According to r2SCAN, RuSiSe in Pmn21 has a volume of the unit cell of 98.94 Å³, a number of formula units Z of 2 and a volume per atom of 16.49 Å³.